DFT results

Compound; Space group; Method; Result
tetragonal AlBa3O4F; I4/mcm, No. 140; r2SCAN+rVV10; "unit cell volume 594.0 Å³; number of atoms in the cell 36; volume per atom 16.50 Å³"
tetragonal ZrSrN2; P4/nmm, No. 129; r2SCAN+rVV10; "unit cell volume (8 atoms) 135.1 Å³; volume per atom 16.89 Å³"
hexagonal PbCdSSe; P-6m2, No. 187; rVV10; "unit cell volume 204.4 Å³; number of formula units Z 2"
Ca2CrAs3; P-1; DFT (r2SCAN); "unit cell volume 277.5 Å³; number of formula units Z 2"
Mg2Sc7InZrTe14Se2; R3m; DFT (r2SCAN); "unit cell volume (hexagonal axes) 2547 Å³; number of atoms in the cell 81"
tetragonal NbHf2AlO8; I-4, No. 82; DFT (r2SCAN); "unit cell volume 250.2 Å³; number of formula units Z 2"
wurtzite boron nitride; -; PET-OMat-S+D3(BJ) (machine-learned potential); "unit cell volume (4 atoms) 23.49 Å³; volume per atom 5.871 Å³"
orthorhombic Sn4Pt3PdS4; Pca21, No. 29; r2SCAN+rVV10; "unit cell volume 925.4 Å³; number of atoms in the cell 48; volume per atom 19.28 Å³"
tetragonal AlAgGeS4; I-4, No. 82; DFT (r2SCAN); unit cell volume (Z = 2) 318.2 Å³
monoclinic Pd8Pt3Fe; P2/m, No. 10; DFT-PBEsol; unit cell volume (12 atoms) 173.3 Å³
W2Ru2CuAl3; P4mm; LAK; "unit cell volume 119.3 Å³; number of atoms in the cell 8"
orthorhombic beryllia; Pbca, No. 61; DFT (r2SCAN); "unit cell volume (Z = 8) 113.8 Å³; volume per atom 7.110 Å³"